Simulation summary

With r²SCAN+rVV10, we obtain for CdBa2 in I4/mmm, No. 139 a ρλ figure of merit along the worst transport axis of 23.7 ×10⁻¹⁶ Ω m².

Calculations on NbSnSe2 in P-6m2, No. 187 with DFT-r2SCAN yield a ρλ figure of merit along the worst transport axis of 71.2 ×10⁻¹⁶ Ω m².

With DFT-r2SCAN, we obtain for Cu9Y2Ca in R-3m, No. 166 a ρλ figure of merit along the worst transport axis of 14.4 ×10⁻¹⁶ Ω m².

Calculations on Y8Si3AsTe4 in R-3m with r²SCAN+rVV10 yield a ρλ figure of merit along the worst transport axis of 51.0 ×10⁻¹⁶ Ω m².